orthorhombic ordered W₀.₅Mo₀.₅O₃ (#38) by DFT (r2SCAN) => upper-bound estimate of the polarization reversal barrier Eb 74.4 meV per atom, upper limit on the depth of the polar energy well 74.4 meV per atom, total-energy difference E(nonpolar reference) − E(polar) 74.4 meV per atom
monoclinic calcium gadolinium oxoborate (Ca₄GdO(BO₃)₃) (#8) by DFT (r2SCAN) => upper-bound estimate of the polarization reversal barrier Eb 260 meV per atom, upper limit on the depth of the polar energy well 141 meV per atom, intrinsic coercive field Ec (upper bound) 366 MV/cm, total-energy difference E(nonpolar reference) − E(polar) 141 meV per atom
orthorhombic Bi₄O₄Se₃ (#38) by DFT (r2SCAN) => upper-bound estimate of the polarization reversal barrier Eb 4.6 meV per atom, upper limit on the depth of the polar energy well 4.6 meV per atom, intrinsic coercive field Ec (upper bound) 2.7 MV/cm, total-energy difference E(nonpolar reference) − E(polar) 4.6 meV per atom
triclinic SrMoON₂ (#1) by DFT (r2SCAN) => upper-bound estimate of the polarization reversal barrier Eb 184 meV per atom, upper limit on the depth of the polar energy well 184 meV per atom, intrinsic coercive field Ec (upper bound) 169 MV/cm, total-energy difference E(nonpolar reference) − E(polar) 184 meV per atom